First-principles data

r²SCAN+rVV10 with HSE06 band edges predicts that the Nb_Mo defect in molybdenite (molybdenum disulphide) (P6₃/mmc) (remark: The perfect crystal gains by a distortion that a defect or a carrier set off in another calculation, so it is probably unstable at 0 K, and these numbers are for the undistorted form) has a (0/−1) acceptor level above the valence band of 0.09 eV and a (0/−1) acceptor level below the conduction band of 1.35 eV.
r²SCAN with HSE06 band edges predicts that the Al_Ge defect in BeCdGe₂P₄ (I-4) (at (0, 0, 0.5) on the 2b Wyckoff position) has a (0/−1) acceptor level above the valence band of 0.04 eV and a (0/−1) acceptor level below the conduction band of 1.68 eV.
r²SCAN with HSE06 band edges gives interstitial H in Cu2ZnSnS4 (I-4) (remark: further charges may be stable) a (+1/−1) transition level above the valence band of 1.10 eV and a (+1/−1) transition level below the conduction band of 0.21 eV.
DD-RSH-CAM predicts that the Va_Ge defect in Ca₂Mg₂GeSi (P4mm) (remark: further charges may be stable) has a (+2/+1) double donor level above the valence band of 0.34 eV, a (+2/+1) double donor level below the conduction band of 0.04 eV, a (+1/0) donor level above the valence band of 0.38 eV and a (+1/0) donor level below the conduction band of 0.01 eV.
HSE06 hybrid DFT predicts that the Agᵢ defect in orthorhombic silver thiogallate has a (+1/0) donor level above the valence band of 2.35 eV and a (+1/0) donor level below the conduction band of 0.03 eV.
r²SCAN with HSE06 band edges gives the Alᵢ defect in monoclinic aluminum niobate (remark: further charges may be stable) a (+3/+1) transition level above the valence band of 3.48 eV, a (+3/+1) transition level below the conduction band of 1.19 eV, a (+1/0) donor level above the valence band of 3.72 eV and a (+1/0) donor level below the conduction band of 0.95 eV.
PBE0 gives Sr_Hf-Ta_Hf in ordered Hf₀.₅Zr₀.₅O₂ (Pc) (compositionally ordered alloy) (remark: some electrons of Sr_Hf–Ta_Hf(-5) may be the host's own; Sr_Hf–Ta_Hf(-5) may not be converged; Sr_Hf–Ta_Hf(-6) can rearrange into a lower defect; some electrons of Sr_Hf–Ta_Hf(-6) may be the host's own; Sr_Hf–Ta_Hf(-6) may not be converged) a (−5/−6) transition level above the valence band of 5.94 eV.